| crystal | space group | case | theory | result |
|---|---|---|---|---|
| fluorite-type LuH<sub>2</sub> | Fm-3m, No. 225 | - | PET-OMat-S (machine-learned potential) | lowest Γ-point phonon frequency excluding acoustic modes (imaginary reported as negative) 979.9 cm^-1 |
| CdTaO<sub>3</sub> | Pm-3m, No. 221 | - | SevenNet-0 (machine-learned potential) | lowest Γ-point phonon frequency excluding acoustic modes (imaginary reported as negative) -103.0 cm^-1 |
| Pd<sub>3</sub>AuTl<sub>2</sub>Se | P4/nmm, No. 129 | - | a learned potential, harmonic, on a structure that the potential relaxed and DFT didn't | lowest zone-center optical phonon frequency (MLIP, imaginary shown as negative) 28 cm^-1; maximum phonon frequency at Γ from a machine-learned interatomic potential (no NAC) 184 cm^-1; minimum phonon frequency over cell-doubling q-points with a machine-learned interatomic potential (negative values denote imaginary frequencies) 5 cm^-1; largest imaginary phonon frequency from a machine-learning potential (given as negative, 0 if none) 0 cm^-1; phonon ω<sub>max</sub> (MLIP) 197 cm^-1; ⟨ω<sub>ph</sub>⟩ (ML potential) 102 cm^-1 |
| Ti2CCl2 | P-3m1 | - | r2SCAN+rVV10 | bulk modulus 65 GPa |
| SrTe2Br | Cmcm | - | r²SCAN | density ρ 5.39 g/cm³; energy above the convex hull of competing phases 54 meV atom⁻¹; cohesive energy E<sub>c</sub> 3.28 eV atom⁻¹; total density of states (TDOS) at E<sub>F</sub> 0.17 per eV per atom |
| delafossite AgTaN<sub>2</sub> | - | - | r2SCAN+rVV10 | total (electronic + ionic) dielectric constant 96 |
| Sr2CoO3Br | P4/nmm | - | PBE | density ρ 4.75 g/cm³; energy above the convex hull of competing phases 31 meV atom⁻¹; cohesive energy E<sub>c</sub> 4.74 eV atom⁻¹ |
| O3-NaRhO<sub>2</sub> | R-3m, No. 166 | - | MS2 | conduction-band effective mass 0.83 m0 |
| Zr<sub>2</sub>Ag | I4/mmm, No. 139 | - | PBEsol | density ρ 7.81 g/cm³; total density of states (TDOS) at E<sub>F</sub> 0.64 per eV per atom |
| SbPO<sub>4</sub> | P2<sub>1</sub>/m, No. 11 | 2D sheet, 1L | r2SCAN+D3(BJ) | cleavage energy E<sub>cl</sub> 0.5 J m⁻² |
| LaAlSiH | P3m1 | - | r²SCAN | magnetic moment per atom 0.0 Bohr magnetons per atom |
| Au3TaTe4 | P-43m | - | r2SCAN+rVV10 | density ρ 8.88 g/cm³; energy above the convex hull of competing phases 5 meV atom⁻¹; cohesive energy E<sub>c</sub> 3.92 eV atom⁻¹ |
| LaIrGe | I4<sub>1</sub>md, No. 109 | - | PBE | density ρ 9.73 g/cm³; energy above the convex hull of competing phases -18 meV atom⁻¹; cohesive energy E<sub>c</sub> 5.93 eV atom⁻¹; total density of states (TDOS) at E<sub>F</sub> 0.46 per eV per atom |
| Pt2GeSi | P4/mmm | on the lattice of Ru2GeSi | r²SCAN | intrinsic resistivity at 300 K 12 μΩ-cm |
| Al3PSb2 | I-4m2 | +3.38% shear strain between [001] and [100] | PBEsol | lowest Γ-point phonon frequency excluding acoustic modes (imaginary reported as negative) 57.94 cm^-1; κ<sub>l</sub>,avg (300 K) 20.83 W m⁻¹ K⁻¹; phonon thermal conductivity κ<sub>ph</sub> in the plane normal to c at room temperature 23.72 W m⁻¹ K⁻¹; isotopically pure lattice thermal conductivity κ<sub>pure</sub> at room temperature, averaged over x, y and z 21.12 W m⁻¹ K⁻¹ |
| Li<sub>4</sub>FeO<sub>5</sub> | I4/m, No. 87 | - | r²SCAN | mean atomic volume 8 A^3/atom |
| RbCu<sub>5</sub>S<sub>3</sub> | Pmma, No. 51 | - | r²SCAN | mean atomic volume 18 A^3/atom |
| Zr3Ge3N8 | R-3m | - | PBE | VRH shear modulus G 99.03 GPa; aggregate Young's modulus Y (VRH) 252.8 GPa; c<sub>11</sub> 332.7 GPa; c<sub>12</sub> 112.5 GPa; c<sub>13</sub> 111.1 GPa; c<sub>33</sub> 363.6 GPa |
| ZnAlSbSe | Pmm2, No. 25 | - | HSE06 | computed E<sub>g</sub> 1.2 eV |
| PaO(IO<sub>4</sub>) | Pna2<sub>1</sub>, No. 33 | - | HSE06 | computed E<sub>g</sub> 4.3 eV |
| SbCH<sub>3</sub>Cl<sub>2</sub> | P2<sub>1</sub>/m, No. 11 | - | r2SCAN+D4 | density ρ 2.73 g/cm³ |
| Cs<sub>2</sub>SeI<sub>6</sub> | Fm-3m, No. 225 | - | r2SCAN+rVV10 | computed Kane energy at the minimum direct band gap 2.47 eV; computed absorption onset relative to the band gap 0.35 eV |
| SrZrN2 | P4/nmm | - | r2SCAN+rVV10 | mean atomic volume 17 A^3/atom |
| YBi<sub>3</sub>O<sub>6</sub> | Ia-3, No. 206 | - | HSE06 | computed E<sub>g</sub> 3.6 eV |